| Formula | Space group | Case | Method | Remark | Result |
|---|---|---|---|---|---|
| ScNiGa₂ | Cmcm, no. 63 | V_{Ga}⁰ center, Ga-rich conditions | DFT-r2SCAN | - | unrelaxed formation energy 2.63 eV; change of net moment 0.0 μB |
| CuAl2-type iron distannide | - | V_{Fe}⁰ center, Fe-rich conditions | DFT-r2SCAN | - | unrelaxed formation energy 0.76 eV; change of net moment 2.4 μB |
| La4Si7 | C2/m | neutral Si vacancy, site 8j at 0.12 0.25 0.96, Si-rich | DFT-r2SCAN | - | unrelaxed formation energy 0.32 eV |
| zinc hexafluorosilicate | P-31c, no. 163 | V_{Si}⁰ center, Si-rich conditions | DFT-r2SCAN | - | unrelaxed formation energy 21.11 eV; change of net moment 2 μB |
| lithium vanadium disulfide | P-3m1, no. 164 | v_{Li}⁰ center, Li-rich conditions | DFT-r2SCAN | - | unrelaxed formation energy 2.57 eV |
| Fe₅Si | P-3m1, no. 164 | V_{Si}⁰ center, Si-rich conditions | DFT-r2SCAN | - | unrelaxed formation energy 3.22 eV |
| La₃Cu₃Bi₄ | I-43d, no. 220 | V_{La}⁰ center, La-rich conditions | r2SCAN+rVV10 | - | unrelaxed formation energy 5.01 eV |
| Co₈PdS₈ | Fm-3m, no. 225 | V_{S}⁰ center, 24e site (0.25, 0, 0), under S-rich conditions | DFT-r2SCAN | - | unrelaxed formation energy 3.92 eV; change of net moment 3.2 μB |
| Y2FeIr4Ge3 | P-4m2 | neutral Y vacancy, Y-rich | DFT-r2SCAN | - | unrelaxed formation energy 4.50 eV; change of net moment 0.0 μB |
| Cu₃GeO₂(PO₄)₂ | P2₁/m, no. 11 | V_{O}⁰ center, 4f position, fractional coordinates 0.11, 0.07, 0.83, O-rich chemical potential | DFT-r2SCAN | - | unrelaxed formation energy 3.84 eV; change of net moment 0.0 μB |
| Heusler Fe₂MnSi | - | V_{Fe}⁰ center, Fe-rich conditions | DFT-r2SCAN | - | unrelaxed formation energy 1.22 eV; change of net moment 0.3 μB |
| Sr₂Pd | Pnma, no. 62 | V_{Sr}⁰ center, Sr-rich growth conditions, 4c site at fractional coordinates (0.02, 0.25, 0.17) | DFT-r2SCAN | - | unrelaxed formation energy 1.81 eV; change of net moment 0.0 μB |
| BaCuTeF | P4/nmm, no. 129 | V_{Cu}⁰ center, Cu-rich conditions | DFT-r2SCAN | - | unrelaxed formation energy -0.02 eV |
| HgZn₃Se₄ | Pmn2₁, no. 31 | V_{Se}⁰ center, 4b lattice site, (x, y, z) = (0.24, 0.66, 0.36), Se-rich chemical potential limit | r2SCAN+rVV10 | - | unrelaxed formation energy 4.09 eV; change of net moment 0.0 μB |
| K(IF5)2(HF2) | I4/mcm | neutral H vacancy, H-rich | DFT-r2SCAN | - | unrelaxed formation energy 3.99 eV; change of net moment 1 μB |
| TaW₇ | Im-3m, no. 229 | V_{Ta}⁰ center, Ta-rich conditions | DFT-r2SCAN | - | unrelaxed formation energy 5.05 eV |
| Y₈Co₅ | P2₁/c, no. 14 | V_{Y}⁰ center, 4e site (0.48, 0.68, 0.82), under Y-rich conditions | DFT-r2SCAN | - | unrelaxed formation energy 2.91 eV; change of net moment 0.5 μB |
| Ag₂In₂GeS₆ | Cc, no. 9 | V_{S}⁰ center, lattice site 4a (0.2 0.01 0.8), μ_S at the S-rich limit | DFT-r2SCAN | - | unrelaxed formation energy 2.61 eV; change of net moment 0.0 μB |
| RuPS | P2₁/c, no. 14 | V_{Ru}⁰ center, Ru-rich conditions | DFT-r2SCAN | - | unrelaxed formation energy 5.00 eV; change of net moment 0.0 μB |
| Cs₂HgF₄ | I4/mmm, no. 139 | V_{Cs}⁰ center, Cs-rich conditions | DFT-r2SCAN | - | unrelaxed formation energy 5.88 eV; change of net moment 0.9 μB |
| CaRhO₃ | Cmcm, no. 63 | V_{Ca}⁰ center, Ca-rich conditions | DFT-r2SCAN | - | unrelaxed formation energy 8.04 eV; change of net moment 2 μB |
| MnCu3 | Pm-3m | neutral Cu vacancy, Cu-rich | DFT-r2SCAN | - | unrelaxed formation energy 1.18 eV; change of net moment 0.4 μB |
| CaY₂O₄ | Fd-3m, no. 227 | V_{Y}⁰ center, Y-rich conditions | DFT-r2SCAN | - | unrelaxed formation energy 15.25 eV; change of net moment 1 μB |
| La₃B₂N₄ | Immm, no. 71 | V_{La}⁰ center, lattice site 2a (0 0 0), μ_La at the La-rich limit | DFT-r2SCAN | - | unrelaxed formation energy 6.79 eV |
| dinickel boride | I4/mcm, no. 140 | V_{B}⁰ center, B-rich conditions | DFT-r2SCAN | - | unrelaxed formation energy 1.42 eV; change of net moment 0.0 μB |
| Ca2V2O7 | P-1 | neutral V vacancy, site 2i at 0.22 0.95 0.34, V-rich | DFT-r2SCAN | - | unrelaxed formation energy 16.70 eV; change of net moment 1 μB |
| In₂AsSe | R-3m, no. 166 | V_{Se}⁰ center, Se-rich conditions | DFT-r2SCAN | - | unrelaxed formation energy 2.81 eV |
| Sr₄RuO₆ | R-3c, no. 167 | V_{O}⁰ center, O-rich conditions | DFT-r2SCAN | - | unrelaxed formation energy 5.47 eV; change of net moment 2 μB |
| anatase (titanium dioxide) | - | V_{O}⁰ center, O-rich conditions | DFT-r2SCAN | - | unrelaxed formation energy 5.68 eV; change of net moment 0.0 μB |
| SrMnSbF | P4/nmm, no. 129 | V_{Mn}⁰ center, Mn-rich conditions | DFT-r2SCAN | - | unrelaxed formation energy 2.06 eV |
| Mg2TiIr5B2 | P4/mbm | neutral Ti vacancy, Ti-rich | DFT-r2SCAN | - | unrelaxed formation energy 4.65 eV; change of net moment 0.0 μB |
| Heusler Ru₂MnGa | - | V_{Ga}⁰ center, Ga-rich conditions | DFT-r2SCAN | ends as Ru on Ga's site beside a vacancy of Ru | unrelaxed formation energy 4.39 eV; change of net moment 1.7 μB |